Simulation summary

orthorhombic La3MoS6 in Pnnm, No. 58 by HSE06+D3 -> ΔE_f -2.08 eV/atom